Simulation summary

Crystal  Symmetry  Method  Volumetric mass density [g/cm^3]  Cohesive energy per atom [eV/atom]  N(EF) [per eV per atom]
Cr2GdSi2C  No. 123  DFT (r2SCAN)  6.49  5.10  0.43